| compound | space group | theory | result |
|---|---|---|---|
| AlTi₃B₆O₁₆ | Cm, monoclinic | r2SCAN+U | unit cell volume 418.1 Å³; number of formula units Z 2 |
| Ge3Si3N8 | Pm | DFT (PBEsol) | unit cell volume 159.4 Å³; number of formula units Z 1 |
| KIO₂F₂ | P2₁, monoclinic | r2SCAN+rVV10 | volume of the conventional unit cell (Z = 4) 399.4 Å³ |
| Cu2CdTiS2Se2 | Fmm2 | DFT (PBEsol) | unit cell volume (32 atoms) 671.8 Å³ |
| BaSb2Te4 | P21/c | HSEsol | volume of the unit cell (56 atoms) 1946 Å³ |
| chalcopyrite AgGaTe₂ | - | PW91 | volume of the conventional unit cell (Z = 4) 514.4 Å³; volume per atom 32.15 Å³ |
| SnBi₂Se₄ | Cmme, orthorhombic | PET-MAD-S 1.6 (machine-learned potential) | cell volume 819.8 Å³; number of atoms in the cell 28; volume per atom 29.28 Å³ |
| WPt₃ | Pmmn, orthorhombic | MACE-MPA-0 (machine-learned potential) | cell volume 123.3 Å³; number of formula units Z 2 |
| InAl₃P₃As | P3m1, trigonal | DFT (r2SCAN) | unit cell volume 178.9 Å³; number of atoms in the cell 8; volume per atom 22.36 Å³ |
| zircon-type YCrO₄ | - | r2SCANh | conventional cell volume (Z = 4) 313.4 Å³ |
| GaAl₄N₅ | Immm, orthorhombic | DFT (r2SCAN) | unit cell volume (20 atoms) 169.2 Å³; volume per atom 8.461 Å³ |
| TiGeSi₂N₄O₂ | P1, triclinic | DFT (PBE) | unit cell volume (10 atoms) 135.5 Å³ |
| PtCu3 | C2/m | DFT-LDA | unit cell volume (Z = 2) 95.89 Å³ |
| Cu4Zn5 | P4/mmm | r2SCAN+rVV10 | volume of the conventional unit cell 115.5 Å³; number of atoms in the cell 9 |
| GeTiO₄ | Cmmm, orthorhombic | PBEsol+U | conventional cell volume 122.4 Å³; number of atoms in the cell 12 |
| Na₂IrO₄ | P-1, triclinic | DFT (r2SCAN) | volume of the unit cell 187.0 Å³; number of atoms in the cell 14 |
| Cu3Au-type MnNi₃ | - | DFT (PBEsol) | volume of the unit cell (Z = 1) 43.01 Å³ |
| PtCuGaAl | F-43m, cubic | N12 | volume of the conventional unit cell 220.2 Å³; number of formula units Z 4 |
| Cd2Hg3S3Se2 | Imm2 | DFT (r2SCAN) | unit cell volume 542.5 Å³; number of formula units Z 2 |
| h-BN | P6₃/mmc, hexagonal | rev-vdW-DF2 | cell volume 35.98 Å³; number of formula units Z 2; volume per atom 8.994 Å³ |
| Ti₃CrC₄ | Cmmm, orthorhombic | DFT (PBEsol) | cell volume V (Z = 2) 151.2 Å³ |
| Ca₂HfTiO₆ | I4/m, tetragonal | DFT (PBEsol) | cell volume 238.3 Å³; number of formula units Z 2 |
| MgHf3B8 | P6/mmm | DFT (r2SCAN) | unit cell volume 117.7 Å³; number of formula units Z 1; volume per atom 9.810 Å³ |
| LaNiGa₃ | I4mm, tetragonal | vdW-DF2 | volume of the unit cell (10 atoms) 212.6 Å³ |